Computed values

* Sn3MoO6 (P21/c): r2SCAN+rVV10 volume of the unit cell (40 atoms) 604.4 Å³